Calculations on a-Al$_{2}$O$_{3}$ with an Ir$_{3}$Si metal gate with r²SCAN (remark: a learned potential made the glass) yield a work function of the parted electrode of 5.01 eV and a unrelaxed work of separation of 1.43 J/m².